r2SCAN+rVV10 predicts that Cu2CdGeTeSe3 [Cm] has an average Bader volume per Cu atom of 15.6 Å^3, an average Bader volume per Cd atom of 21.9 Å^3, an average Bader volume per Ge atom of 17.7 Å^3, an average Bader volume per Te atom of 35.1 Å^3 and an average Bader volume per Se atom of 28.8 Å^3.